Computed values

Task: estimate the r2SCAN + SOC result for monoclinic Na2SrBr2Cl2 in C2/m, no. 12.
Answer: valence-band spin-splitting energy 0.00 meV, valence-band linear Rashba/Dresselhaus spin-splitting coefficient 0.00 eV Å, conduction-electron spin splitting 0.00 meV and conduction-band spin-splitting constant α 0.00 eV Å

Task: estimate the r2SCAN + SOC result for triclinic CuC5N2H5I in P-1, no. 2.
Answer: valence-band spin-splitting energy 0.00 meV, valence-band linear Rashba/Dresselhaus spin-splitting coefficient 0.00 eV Å, conduction-electron spin splitting 0.00 meV and conduction-band spin-splitting constant α 0.00 eV Å

Task: estimate the r2SCAN + SOC result for triclinic C16H13ClINO in P-1, no. 2.
Answer: valence-band spin-splitting energy 0.00 meV, valence-band linear Rashba/Dresselhaus spin-splitting coefficient 0.00 eV Å, conduction-electron spin splitting 0.00 meV and conduction-band spin-splitting constant α 0.00 eV Å

Q: What does r2SCAN + SOC give for triclinic K2Se5S4 in P1, no. 1?
A: The valence-band spin-splitting energy is 31 meV, the conduction-electron spin splitting is 8 meV and the conduction-band spin-splitting constant α is 0.09 eV Å.

Task: estimate the r2SCAN + SOC result for orthorhombic La3SbSe6 in Cmc21, no. 36.
Answer: valence-band spin-splitting energy 14 meV and conduction-electron spin splitting 0.00 meV